Simulation summary

F4GaSn (space group C2/m, No. 12), electrons / r2SCAN+SOC / thermopower S with 1e+18 carriers/cm³ at 300 K -553 μV K⁻¹ / thermopower S with 1e+19 carriers/cm³ at 300 K -359 μV K⁻¹ / thermopower S with 1e+20 carriers/cm³ at 300 K -185 μV K⁻¹ / thermopower S with 1e+21 carriers/cm³ at 300 K -57 μV K⁻¹
Bi2GeS4 (space group R-3m), holes / HSE06+SOC / thermopower S with 1e+18 carriers/cm³ at 300 K 568 μV K⁻¹ / thermopower S with 1e+19 carriers/cm³ at 300 K 372 μV K⁻¹ / thermopower S with 1e+20 carriers/cm³ at 300 K 193 μV K⁻¹ / thermopower S with 1e+21 carriers/cm³ at 300 K 88 μV K⁻¹
alpha-Li3N, electrons / r2SCAN+SOC / thermopower S with 1e+18 carriers/cm³ at 300 K -393 μV K⁻¹ / thermopower S with 1e+19 carriers/cm³ at 300 K -218 μV K⁻¹ / thermopower S with 1e+20 carriers/cm³ at 300 K -117 μV K⁻¹ / thermopower S with 1e+21 carriers/cm³ at 300 K -34 μV K⁻¹
F3In (space group Pm-3m, No. 221), holes / r2SCAN+SOC / thermopower S with 1e+18 carriers/cm³ at 300 K 849 μV K⁻¹ / thermopower S with 1e+19 carriers/cm³ at 300 K 650 μV K⁻¹ / thermopower S with 1e+20 carriers/cm³ at 300 K 452 μV K⁻¹ / thermopower S with 1e+21 carriers/cm³ at 300 K 254 μV K⁻¹
CsAlH4 (space group Pnma), holes / HSE06+SOC (remark: The holes are so heavy that they may hop rather than move in bands, which the calculation assumes) / thermopower S with 1e+18 carriers/cm³ at 300 K 776 μV K⁻¹ / thermopower S with 1e+19 carriers/cm³ at 300 K 578 μV K⁻¹ / thermopower S with 1e+20 carriers/cm³ at 300 K 380 μV K⁻¹ / thermopower S with 1e+21 carriers/cm³ at 300 K 184 μV K⁻¹
Sr2CdAs2 (space group Cmc21), holes / r2SCAN+SOC (remark: The undoped crystal's own electrons and holes change the coefficient by 10 μV/K or more up to 10¹⁸ per cm³ at 900 K, and the second set's often at heavier doping and lower temperature too. Those values hang on the gap, and on giving electrons and holes the same relaxation time. r2SCAN usually makes a gap too narrow. HSE06 gives these bands a gap of 1.19 eV) / thermopower S with 1e+18 carriers/cm³ at 300 K 411 μV K⁻¹ / thermopower S with 1e+19 carriers/cm³ at 300 K 224 μV K⁻¹ / thermopower S with 1e+20 carriers/cm³ at 300 K 96 μV K⁻¹ / thermopower S with 1e+21 carriers/cm³ at 300 K 38 μV K⁻¹
AuHfIn (space group F-43m, No. 216), holes / r2SCAN+SOC (remark: The undoped crystal's own electrons and holes change the coefficient by 10 μV/K or more up to 10¹⁹ per cm³ at 600 K and up to 10²⁰ at 900 K, and the second set's often at heavier doping and lower temperature too. Those values, of which some even have their sign reversed, hang on the gap, and on giving electrons and holes the same relaxation time. HSE06 gives these bands a gap of 0.51 eV) / thermopower S with 1e+18 carriers/cm³ at 300 K 578 μV K⁻¹ / thermopower S with 1e+19 carriers/cm³ at 300 K 381 μV K⁻¹ / thermopower S with 1e+20 carriers/cm³ at 300 K 190 μV K⁻¹ / thermopower S with 1e+21 carriers/cm³ at 300 K 52 μV K⁻¹
Ba2Cu2HfSe5 (space group C2/m, No. 12), holes / HSE06+SOC / thermopower S with 1e+18 carriers/cm³ at 300 K 403 μV K⁻¹ / thermopower S with 1e+19 carriers/cm³ at 300 K 214 μV K⁻¹ / thermopower S with 1e+20 carriers/cm³ at 300 K 96 μV K⁻¹ / thermopower S with 1e+21 carriers/cm³ at 300 K 47 μV K⁻¹
Al2CaTe4 (space group P4/nbm, No. 125), holes / HSE06+SOC / thermopower S with 1e+18 carriers/cm³ at 300 K 534 μV K⁻¹ / thermopower S with 1e+19 carriers/cm³ at 300 K 337 μV K⁻¹ / thermopower S with 1e+20 carriers/cm³ at 300 K 147 μV K⁻¹ / thermopower S with 1e+21 carriers/cm³ at 300 K 38 μV K⁻¹
As2F12Zn (space group P-1, No. 2), electrons / HSE06+SOC / thermopower S with 1e+18 carriers/cm³ at 300 K -456 μV K⁻¹ / thermopower S with 1e+19 carriers/cm³ at 300 K -262 μV K⁻¹ / thermopower S with 1e+20 carriers/cm³ at 300 K -98 μV K⁻¹ / thermopower S with 1e+21 carriers/cm³ at 300 K -23 μV K⁻¹
SnSe2 (space group Fd-3m), electrons / r2SCAN+SOC (remark: The undoped crystal's own electrons and holes change the coefficient by 10 μV/K or more up to 10¹⁸ per cm³ at 600 K and up to 10¹⁹ at 900 K, and the second set's often at heavier doping and lower temperature too. Those values hang on the gap, and on giving electrons and holes the same relaxation time. r2SCAN usually makes a gap too narrow. HSE06 gives these bands a gap of 0.92 eV) / thermopower S with 1e+18 carriers/cm³ at 300 K -457 μV K⁻¹ / thermopower S with 1e+19 carriers/cm³ at 300 K -266 μV K⁻¹ / thermopower S with 1e+20 carriers/cm³ at 300 K -102 μV K⁻¹ / thermopower S with 1e+21 carriers/cm³ at 300 K -24 μV K⁻¹
Bi4S7Sn (space group P-3m1, No. 164), electrons / HSE06+SOC / thermopower S with 1e+18 carriers/cm³ at 300 K -352 μV K⁻¹ / thermopower S with 1e+19 carriers/cm³ at 300 K -162 μV K⁻¹ / thermopower S with 1e+20 carriers/cm³ at 300 K -46 μV K⁻¹